First-principles data

- V2RhPd [No. 123]: DFT-r2SCAN energy above the ground-state hull 52 meV atom⁻¹, cohesive energy 5.04 eV per atom, electronic density of states at the Fermi level N(E_F) 0.67 per eV per atom, band-structure Sommerfeld coefficient γ_band 6.32 mJ/(mol K²), mass per unit volume 9.33 g/cm³
- HfNbNi2Si4 [P4mm]: DFT-r2SCAN energy above the ground-state hull 82 meV atom⁻¹, cohesive energy 5.70 eV per atom, electronic density of states at the Fermi level N(E_F) 0.32 per eV per atom, band-structure Sommerfeld coefficient γ_band 6.00 mJ/(mol K²), mass per unit volume 7.30 g/cm³, energy of formation including the spin-orbit interaction -0.602 eV per atom
- La4Cu3Si [No. 25]: DFT-r2SCAN energy above the ground-state hull 45 meV atom⁻¹, cohesive energy 4.31 eV per atom, electronic density of states at the Fermi level N(E_F) 0.84 per eV per atom, band-structure Sommerfeld coefficient γ_band 15.84 mJ/(mol K²), mass per unit volume 6.31 g/cm³
- KAg2(CO3)2 [P-1]: DFT-r2SCAN energy above the ground-state hull 56 meV atom⁻¹, cohesive energy 4.67 eV per atom, electronic density of states at the Fermi level N(E_F) 0.21 per eV per atom, band-structure Sommerfeld coefficient γ_band 5.4 mJ/(mol K²), mass per unit volume 3.83 g/cm³
- V4C3As [No. 194]: DFT-r2SCAN energy above the ground-state hull 66 meV atom⁻¹, cohesive energy 6.10 eV per atom, electronic density of states at the Fermi level N(E_F) 0.58 per eV per atom, band-structure Sommerfeld coefficient γ_band 10.96 mJ/(mol K²), mass per unit volume 6.35 g/cm³
- EuGa4 [No. 139]: DFT-r2SCAN energy above the ground-state hull 0.0 meV atom⁻¹, cohesive energy 3.21 eV per atom, electronic density of states at the Fermi level N(E_F) 0.27 per eV per atom, band-structure Sommerfeld coefficient γ_band 3.15 mJ/(mol K²), mass per unit volume 7.09 g/cm³
- GdLuSb2 [No. 166]: r2SCAN+rVV10 energy above the ground-state hull 2 meV atom⁻¹, cohesive energy 4.90 eV per atom, electronic density of states at the Fermi level N(E_F) 0.12 per eV per atom, band-structure Sommerfeld coefficient γ_band 1.16 mJ/(mol K²), mass per unit volume 8.26 g/cm³, energy of formation including the spin-orbit interaction -1.288 eV per atom
- Ba2Pt4InGe3 [No. 115]: DFT-r2SCAN energy above the ground-state hull 67 meV atom⁻¹, cohesive energy 4.87 eV per atom, electronic density of states at the Fermi level N(E_F) 0.58 per eV per atom, band-structure Sommerfeld coefficient γ_band 13.7 mJ/(mol K²), mass per unit volume 10.66 g/cm³, energy of formation including the spin-orbit interaction -0.762 eV per atom
- YMn3Ge2 [P63/mmc]: DFT-r2SCAN energy above the ground-state hull 28 meV atom⁻¹, cohesive energy 4.06 eV per atom, electronic density of states at the Fermi level N(E_F) 0.51 per eV per atom, band-structure Sommerfeld coefficient γ_band 7.20 mJ/(mol K²), mass per unit volume 6.25 g/cm³
- ZrPt2Cu [No. 123]: DFT-r2SCAN energy above the ground-state hull 58 meV atom⁻¹, cohesive energy 6.08 eV per atom, electronic density of states at the Fermi level N(E_F) 0.25 per eV per atom, band-structure Sommerfeld coefficient γ_band 2.40 mJ/(mol K²), mass per unit volume 14.1 g/cm³, energy of formation including the spin-orbit interaction -0.816 eV per atom
- Sr2Pd2Ag [Immm]: DFT-r2SCAN energy above the ground-state hull 0.0 meV atom⁻¹, cohesive energy 3.48 eV per atom, electronic density of states at the Fermi level N(E_F) 0.30 per eV per atom, band-structure Sommerfeld coefficient γ_band 3.55 mJ/(mol K²), mass per unit volume 6.75 g/cm³
- Sc4AsP2S [P2/m]: DFT-r2SCAN energy above the ground-state hull 4 meV atom⁻¹, cohesive energy 5.41 eV per atom, electronic density of states at the Fermi level N(E_F) 0.23 per eV per atom, band-structure Sommerfeld coefficient γ_band 4.32 mJ/(mol K²), mass per unit volume 3.82 g/cm³
- Sc4Rh3Pt [R-3m]: DFT-r2SCAN energy above the ground-state hull 16 meV atom⁻¹, cohesive energy 5.88 eV per atom, electronic density of states at the Fermi level N(E_F) 0.54 per eV per atom, band-structure Sommerfeld coefficient γ_band 10.24 mJ/(mol K²), mass per unit volume 8.43 g/cm³, energy of formation including the spin-orbit interaction -1.113 eV per atom
- Sr2RhIr2 [No. 71]: DFT-r2SCAN energy above the ground-state hull 13 meV atom⁻¹, cohesive energy 4.98 eV per atom, electronic density of states at the Fermi level N(E_F) 0.46 per eV per atom, band-structure Sommerfeld coefficient γ_band 5.45 mJ/(mol K²), mass per unit volume 9.72 g/cm³, energy of formation including the spin-orbit interaction -0.321 eV per atom
- Ba2Zn4GaSi3 [P-4m2]: DFT-r2SCAN energy above the ground-state hull 33 meV atom⁻¹, cohesive energy 3.02 eV per atom, electronic density of states at the Fermi level N(E_F) 0.26 per eV per atom, band-structure Sommerfeld coefficient γ_band 6.1 mJ/(mol K²), mass per unit volume 5.51 g/cm³
- V4W4Mo3 [No. 139]: DFT-r2SCAN energy above the ground-state hull 23 meV atom⁻¹, cohesive energy 6.22 eV per atom, electronic density of states at the Fermi level N(E_F) 0.54 per eV per atom, band-structure Sommerfeld coefficient γ_band 14.0 mJ/(mol K²), mass per unit volume 12.51 g/cm³, energy of formation including the spin-orbit interaction -0.085 eV per atom